Calculated properties

1. orthorhombic Nb₆VRu₅ in Cmmm: DFT (r2SCAN) mean interband ε2 from 800 to 2500 nm 55
2. cubic ScZrF₆ in Fm-3m: DFT (r2SCAN) mean interband ε2 from 800 to 2500 nm 0.30
3. tetragonal SrRu₄Sn₆ in I-42m: DFT (r2SCAN) mean interband ε2 from 800 to 2500 nm 17
4. rhombohedral Sc₂Zn₁₅Ga₂ in R-3m: DFT (r2SCAN) mean interband ε2 from 800 to 2500 nm 49
5. orthorhombic MgRuIn in Cmcm: DFT (r2SCAN) mean interband ε2 from 800 to 2500 nm 19
6. La2Pt4InSb3 in P-4m2: DFT (r2SCAN) mean interband ε2 from 800 to 2500 nm 23
7. orthorhombic NbRhAs₂ in Pnma: DFT (r2SCAN) mean interband ε2 from 800 to 2500 nm 31
8. La4PTe2Se in P2/m: r²SCAN+rVV10 mean interband ε2 from 800 to 2500 nm 16
9. orthorhombic Er₂ReB₆ in Pbam: DFT (r2SCAN) mean interband ε2 from 800 to 2500 nm 18
10. orthorhombic NiPt₃ in Imm2: DFT (r2SCAN) mean interband ε2 from 800 to 2500 nm 62
11. monoclinic Pt₉SnSb₂ in P2/m: DFT (r2SCAN) mean interband ε2 from 800 to 2500 nm 27
12. LaNiPdAs2 in P4/nmm: DFT (r2SCAN) mean interband ε2 from 800 to 2500 nm 32